{"compound": "trigonal TlRuTeO6", "space_group": "P312", "method": "r²SCAN", "Te-site V_zz [×10²¹ V/m²]": 4.79, "quadrupole asymmetry parameter for tellurium": 0.12, "O-site V_zz [×10²¹ V/m²]": 8.56, "quadrupole asymmetry parameter for oxygen": 0.94, "magnitude of C_Q(O) [MHz]": 5.30, "highest O NQR frequency [MHz]": 1.41}
{"compound": "tetragonal V2RuAg", "space_group": "P4/nmm", "method": "r²SCAN", "mass density [g/cm³]": 8.95, "decomposition energy ΔE_d (compound minus competing phases) [meV atom⁻¹]": 204, "cohesive energy E_c [eV/atom]": 4.70, "Fermi-level density of states [per eV per atom]": 0.70}
{"compound": "monoclinic BaMg11Pd", "space_group": "C2/m", "method": "r²SCAN", "Ba-site V_zz [×10²¹ V/m²]": 4.49, "quadrupole asymmetry parameter for barium": 0.41, "magnitude of C_Q(Ba) [MHz]": 25.6, "highest Ba NQR frequency [MHz]": 13.2, "Pd-site V_zz [×10²¹ V/m²]": -2.71, "quadrupole asymmetry parameter for palladium": 0.95}
{"compound": "orthorhombic Rb2LiYSb2", "space_group": "Ibam", "method": "r2SCAN+rVV10", "electron occupation of the 4p subshell per rubidium atom": 6.0, "occupied Rb 4p band center relative to the valence band maximum [eV]": -11.93, "electron occupation of the 4d subshell per yttrium atom": 1.9, "electron occupation of the 5s subshell per antimony atom": 1.6, "occupied Sb 5s band center relative to the valence band maximum [eV]": -8.05, "electron occupation of the 5p subshell per antimony atom": 4.4}